Calculated properties

[r2SCAN shifted to the HSE06 gap] H8 Mg1 Sr3 (#186): E_onset (direct absorption, α = 1/μm) = 4.43 eV, calculated absorption onset energy minus bandgap = 0.43 eV, E_onset (direct absorption, α = 10/μm) = 4.61 eV, absorption coefficient at 589 nm from direct transitions = 0.00 per μm, photovoltaic efficiency limit of a 0.5 μm film from direct optical transitions = 0.0 %
[r2SCAN shifted to the HSE06 gap] Ag2 Cu1 F4 (#65): E_onset (direct absorption, α = 1/μm) = 3.38 eV, calculated absorption onset energy minus bandgap = 0.62 eV, E_onset (direct absorption, α = 10/μm) = 4.19 eV, absorption coefficient at 589 nm from direct transitions = 0.00 per μm, photovoltaic efficiency limit of a 0.5 μm film from direct optical transitions = 1.7 %